Cs2Te5 (Cmcm, No. 63) was studied in r2SCAN+rVV10 (remark: without LO-TO splitting), where its top optical phonon equals 171 cm-1.
Within PET-MAD-S 1.6 (machine-learned potential), Au2HgSnS2Te2 (Fmm2) (remark: without LO-TO splitting) is found to have a top optical phonon of 287 cm-1.
Sn4Si7C (Pm, No. 6) was studied in PET-OMAD-S (machine-learned potential) (remark: without LO-TO splitting), where its top optical phonon equals 681 cm-1.
Within DFT (r2SCAN), ZnCd4Mg2Se7 (R3m, No. 160) (remark: without LO-TO splitting) is found to have a top optical phonon of 321 cm-1.
Within r2SCANh, ZnBa3O4 (R-3c, No. 167) (remark: without LO-TO splitting) is found to have a top optical phonon of 588 cm-1.
Ti3InN2 (P63/mmc) was studied in SevenNet-l3i5 (machine-learned potential) (remark: without LO-TO splitting), where its top optical phonon equals 568 cm-1.
Ni2BaSi (R-3m, No. 166) was studied in hybrid DFT (HSE06) (remark: without LO-TO splitting), where its top optical phonon equals 339 cm-1.
Within DFT (r2SCAN), Ca2YNbO6 (P21/c) (remark: without LO-TO splitting) is found to have a top optical phonon of 768 cm-1.